When monoclinic BaCaCoO₄ (space group P2₁/m) is calculated with r2SCAN+U, the stiffness matrix element C44 is 19.3 GPa, the stiffness matrix element C55 is 39.4 GPa, the stiffness matrix element C66 is 5.1 GPa, the stiffness matrix element C15 is -25.0 GPa, the stiffness matrix element C25 is -2.9 GPa and the stiffness matrix element C35 is -3.9 GPa. We ran DFT-r2SCAN on Ni3In (space group Pm-3m) (+2% uniaxial strain along [110]) and found that its density of states within about 0.2 eV of the Fermi energy is 0.699 states/eV per atom, its Fermi-surface average of v_F is 2.909 10⁵ m/s, its spin polarisation near the Fermi level is -63.63 %, its largest local spin magnetic moment μ_spin is 0.370 μB, its strain energy per atom is 2.999 meV/atom and its tension-positive uniaxial stress is 3.677 GPa. When trigonal Li₃LaSb₂ (space group P3̄m1) is calculated with DFT-r2SCAN, the energy above the convex hull is 0.0 meV/atom, the cohesive energy is 3.33 eV per atom, the D_calc is 4.80 g/cc and the spin-orbit-corrected formation energy per atom is -1.036 eV per atom. When monoclinic Cr₂Ir₂CoNi (space group Pm) (m/n superlattice, m = 1, n = 1) is calculated with PBEsol+DMFT, the maximum long-time d-shell magnetic moment in the paramagnetic phase is 0.312 μB, the largest unscreened (instantaneous) d-shell local moment is 2.058 μB and the m*/m_band is 1.374. We ran DFT-r2SCAN on rhombohedral Sr₂Hf₇O₁₆ (space group R3̄) and found that its static dielectric constant κ is 17.9. When monoclinic SrMnCl₆ (space group C2/c) is calculated with DFT-HSE06, the calculated smallest valence-to-conduction band separation at the same k-point is 1.94 eV. When cubic DyGG (space group Ia3̄d) is calculated with r2SCAN shifted to the HSE06 gap, the absorption threshold for vertical transitions at α = 10 μm⁻¹ is 6.09 eV, the 589 nm absorption coefficient due to k-conserving transitions is 0.00 per μm and the theoretical maximum power conversion efficiency of a 0.5 μm thick solar cell from direct absorption is 0.0 %. We ran r2SCAN+rVV10 on triclinic C₁₀H₁₁ClCuN₄O (space group P1̄) and found that its energy above the convex hull is 287 meV/atom, its cohesive energy is 4.73 eV per atom and its D_calc is 1.81 g/cc. When a (0 1 1)-oriented monoclinic LiLa₂SbO₆ surface (space group P2₁/c) (terminated by half a layer of Li, with O beneath, from the bulk band edges) is calculated with DFT-r2SCAN, the surface ionization potential is 5.45 eV. We ran r2SCAN+rVV10 on orthorhombic La₄GaBiO (space group Cmcm) and found that its g(E_F) is 0.65 per eV per atom. We ran DD-RSH-CAM on Mgᵢ in orthorhombic ordered Mg₀.₇₅Hg₀.₂₅O (space group Cmmm) (remark: further charges may be stable) and found that its (+2/0) defect level above the top of the valence band is 2.74 eV and its (+2/0) defect level below the bottom of the conduction band is 0.57 eV. We ran r2SCAN with HSE06 band edges on Nb_Ti in orthorhombic BT2 (space group Pnma) (Wyck. 4c, x/a = 0.27, y/b = 0.25, z/c = 0.9) and found that its photoluminescence linewidth at 300 K for recombination of a valence-band hole with the defect in charge state 0 is 0.63 eV. We ran r2SCAN+rVV10 on tetragonal Ga₂TeSe₄ (space group I4/m) (T = 300 K) and found that its frequency ω at which the normalized cumulative κ_L reaches 50% is 40 cm-1 and its frequency ω at which the normalized cumulative κ_L reaches 90% is 104 cm-1. We ran DFT-PBEsol on Ti2NiAl9 (space group P-1) and found that its volume is 15.3 Å³/atom. When SrCuCrS3 (space group P21/m) is calculated with DFT-r2SCAN, the energy above the convex hull is 31 meV/atom, the cohesive energy is 4.32 eV per atom and the D_calc is 4.33 g/cc. We ran r2SCAN+U on the (11-1) surface of FeO (space group C2/c) (ending in O over 2 Fe) and found that its m_loc of the uppermost Fe sites is 3.18 μB. When cubic MnAu₂Ga (space group Fm3̄m) is calculated with DFT-r2SCAN, the minimum optical phonon frequency ω_min at the Γ point (imaginary modes negative) is 75.30 cm-1. When orthorhombic ordered YSc₀.₅Ga₀.₅N₂ (space group Pmmm) (at the lattice parameters of Y₂ScInN₄) is calculated with DD-r2SCANH, the calculated E_g^dir is 1.397 eV. When Zr_Nd in PbFCl-type NdSF is calculated with DFT-HSE06 (remark: further charges may be stable; 4f levels left out), the (+1/0) defect level above the top of the valence band is 2.13 eV and the (+1/0) defect level below the bottom of the conduction band is 0.02 eV. When trigonal Ba₃Rh₂HfO₉ (space group P3̄m1) is calculated with DFT-r2SCAN, the density of states at the Fermi energy including spin-orbit interaction is 0.52 per eV per atom. When trigonal BaPb₂(BO₃)₂ (space group P3̄) is calculated with r2SCAN+rVV10, the energy above the convex hull is 44 meV/atom, the cohesive energy is 5.76 eV per atom, the D_calc is 5.62 g/cc and the spin-orbit-corrected formation energy per atom is -2.254 eV per atom. We ran PET-OMat-S (machine-learned potential) on CsRb2TlCl6 (space group R3) (remark: without LO-TO splitting) and found that its highest Γ-point phonon frequency is 226 cm-1. We ran r2SCAN+rVV10 on Sr2CuAg (space group R3m) and found that its minimum copper–silver bond distance d_min is 2.58 Å, its minimum strontium–silver bond distance d_min is 3.26 Å and its minimum strontium–copper bond distance d_min is 3.26 Å. We ran DFT-r2SCAN on orthorhombic CuScSnS₃ (space group Pnma) and found that its ΔH_f is -1.11 eV per atom.